Calculated properties

[HSE06] Co3IrLa2 in No. 166: heat of formation = 0.15 eV atom⁻¹
[r2SCAN] Ca2O4Si in No. 14, (010) slab, terminated by Ca over O, O, Ca and O, from the bulk band edges: surface IP = 5.07 eV
[PBE0] monoclinic HfO2 in P21/c, Ca on Hf's site next to S on O's site: ε(+2/0) − Ev = 2.33 eV, ε(0/-2) − Ev = 3.10 eV
[r2SCAN with HSE06 band edges] AgZn2AlSe4 in I-42m, Ag vacancy, in the growth that favours it most (remark: further charges may be stable): defect formation energy with EF halfway between the VBM and CBM = 0.11 eV
[r2SCAN] TaNbO5 in P21/c, (30-2) surface, ending in half a plane of O over half a plane of O and NbO: E_surf = 0.60 J m⁻²
[r2SCAN] Ba2Li2S5Zr in No. 12, under biaxial strain of +0.5% in the (001) plane: strain energy per atom = 0.371 meV/atom, average in-plane stress (tensile positive) = 0.504 GPa
[r2SCAN] BaRhSn in P4/nmm: principal component of the electric field gradient at the barium site = -1.37 ×10²¹ V/m², barium electric field gradient (EFG) asymmetry parameter = 0.00, Ba quadrupolar coupling constant CQ (absolute value) = 7.80 MHz, highest nuclear quadrupole resonance frequency of barium = 3.90 MHz, principal component of the electric field gradient at the rhodium site = -3.04 ×10²¹ V/m², rhodium electric field gradient (EFG) asymmetry parameter = 0.00
[r2SCAN+rVV10] Ba2MgSe3 in Pnma: root-mean-square displacement of Ba along one axis at 0 K = 0.040 Å, root-mean-square displacement of Mg along one axis at 0 K = 0.058 Å, root-mean-square displacement of Se along one axis at 0 K = 0.045 Å
[r2SCAN] Hf2ZrNi4As4 in Pm: closest Ni–As contact distance = 2.34 Å, closest Zr–As contact distance = 2.60 Å, closest Hf–As contact distance = 2.72 Å
[r2SCAN+SOC] C11H18N6 in No. 2: spin-splitting energy ΔE (VB) = 0.00 meV, VB spin-splitting coefficient α = 0.00 eV Å, spin splitting of the conduction band = 0.00 meV, spin-splitting strength α in the conduction band = 0.00 eV Å
[r2SCAN] GaIr4Zn5 in No. 12: average volume of iridium atoms by Bader partitioning = 18.4 Å³, average volume of zinc atoms by Bader partitioning = 10.5 Å³, average volume of gallium atoms by Bader partitioning = 10.5 Å³
[r2SCAN] rankinite (Ca3O7Si2), paired Ca-on-Si and Si-on-Ca antisites, charge: 0: energy required to interchange two atoms on nearby lattice sites = 5.11 eV
[r2SCAN+rVV10] AuCl8H2K in No. 2: average volume per atom = 24.1 Å^3/atom
[r2SCAN] Cu4InYb in No. 216: unscreened plasma frequency = 4.17 eV, rms Fermi velocity ⟨v_F²⟩^(1/2) = 3.93 ×10⁵ m/s, ρ0λ product = 12.2 ×10⁻¹⁶ Ω m²
[r2SCAN+rVV10] C2/m Ni3Sn4(001) on a P-4m2 Si3Ge(110) [diamond structure (100)] substrate: shortest film–substrate distance = 2.21 Å, interfacial dipole shift = -0.21 eV
[r2SCAN+rVV10 with HSE06 band edges] Im-3m Nb(100) deposited on Fd-3m Lu2Ti2O7(100) (remark: this method failed a lab check: a barrier's change between two metals on one substrate): n-type barrier height = 0.52 eV, p-type barrier height = 3.75 eV